| crystal | space group | functional | remark | V/N [A^3/atom] |
|---|---|---|---|---|
| hexagonal Fe₆PtCo | P6̄m2, hexagonal | r²SCAN | not the ground state | 12.6 |